Computed values

formula & symmetry & method & remark & result \\
\hline
Nb & - & LAK & - & cell volume V (2 atoms) 38.68 Å³ \\
CaCuGa2Pd & I-4m2 & DFT-LDA & doubtful: it relaxed to a cell whose proportions differ from the given one's by over 8% & volume of the conventional unit cell (10 atoms) 172.0 Å³; volume per atom 17.20 Å³ \\
BeSe & P-3m1 & r2SCAN+rVV10 & - & unit cell volume 74.02 Å³; number of formula units Z 2; volume per atom 18.50 Å³ \\
Zr2Mo & Fmmm & GGA-PBE & - & conventional cell volume (12 atoms) 244.3 Å³ \\
Ga3InN2Sb2 & Cm & MACE-MPA-0 (machine-learned potential) & - & unit-cell volume 325.1 Å³; number of formula units Z 2 \\
La4NbO10Zr & Amm2 & MACE-MPA-0 (machine-learned potential) & - & cell volume (Z = 2) 567.5 Å³ \\
α-Ta & - & WC & - & unit cell volume (2 atoms) 35.54 Å³ \\
YOCl & R-3m & rev-vdW-DF2 & - & conventional cell volume (hexagonal axes) 345.8 Å³; number of formula units Z 6 \\
AsCs2PS6 & Imm2 & MS1 & - & volume of the conventional unit cell 690.0 Å³; number of formula units Z 2 \\
Ga3AlN2P2 & Cmm2 & r2SCAN-L & - & unit cell volume 245.6 Å³; number of formula units Z 2 \\
α-Zr & P63/mmc & r²SCAN & - & volume of the conventional unit cell 47.02 Å³; number of atoms in the cell 2 \\
Ag7Au2Sn3 & Amm2 & PET-MAD-S 1.6 (machine-learned potential) & - & unit-cell volume 468.2 Å³; number of atoms in the cell 24; volume per atom 19.51 Å³ \\
Hf5N3Sc & C2/m & r²SCAN & - & cell volume 553.3 Å³; number of formula units Z 4; volume per atom 15.37 Å³ \\
antifluorite K2S & - & r2SCANh & - & unit-cell volume (Z = 4) 406.2 Å³; volume per atom 33.85 Å³ \\
Fe2GaNi inverse Heusler alloy & - & DFT-LDA & - & conventional cell volume 176.1 Å³; number of atoms in the cell 16; volume per atom 11.01 Å³ \\
Mg3O4Zn & Pmmm & vdW-DF2 & - & cell volume 81.80 Å³; number of formula units Z 1 \\